Simulation summary

monoclinic CaAl2O4 (calcium aluminum oxide) (P21/m, no. 11); r²SCAN+rVV10; unit cell volume: 143.6 Å³; number of formula units Z: 2; volume per atom: 10.26 Å³
CuAu-I ordered In0.5Ga0.5As (P-4m2, no. 115); AM05; cell volume V (4 atoms): 103.9 Å³; volume per atom: 25.98 Å³
tetragonal Y2AsPSe8 (I-4m2, no. 119); vdW-DF-cx; cell volume: 686.3 Å³; number of formula units Z: 2; volume per atom: 28.60 Å³
trigonal Ga3P2N (P3m1, no. 156); vdW-DF2; unit cell volume: 116.2 Å³; number of atoms in the cell: 6
monoclinic Ag2Cu3Al2 intermetallic (C2/m, no. 12); vdW-DF; unit cell volume: 215.1 Å³; number of formula units Z: 2; volume per atom: 15.36 Å³
monoclinic PtCuAl2 intermetallic (P2/m, no. 10); MACE-MPA-0 (machine-learned potential); conventional cell volume: 57.13 Å³; number of formula units Z: 1
tetragonal ordered Cd0.25Hg0.75Te (P-4m2, no. 115); PET-MAD-S 1.6 (machine-learned potential); unit cell volume: 283.6 Å³; number of atoms in the cell: 8; volume per atom: 35.46 Å³
Ta2CuAl (Pmmm); PET-OMAD-S (machine-learned potential); cell volume V (Z = 1): 61.77 Å³
monoclinic TaMo intermetallic (C2/m, no. 12); EAM (force field); unit cell volume (Z = 6): 200.9 Å³
tetragonal ordered PbSe0.5S0.5 (P4mm, no. 99); LDA; volume of the unit cell (4 atoms): 104.8 Å³
monoclinic ordered W0.5Mo0.5Se2 (Pm, no. 6); rev-vdW-DF2; unit cell volume: 493.8 Å³; number of atoms in the cell: 24
monoclinic Zn3Cd3S4Se2 (Cm, no. 8); PET-OMat-S (machine-learned potential); unit-cell volume: 579.1 Å³; number of formula units Z: 2